{"compound": "BaGeO₂", "space_group": "P1, No. 1", "method": "DFT-r2SCAN", "M_tot [μB per formula unit]": 0.00}
{"compound": "KTiZr₂O₆", "space_group": "P4/mmm, No. 123", "method": "DFT (LDA)", "remark": "another spin order may be lower", "M_tot [μB per formula unit]": 1.0}